{"formula": "Pd2RhMn", "sg": "P4/mmm, tetragonal", "xc": "r²SCAN", "minimum Mn–Rh interatomic distance [Å]": 2.73, "shortest Pd–Pd distance [Å]": 2.73}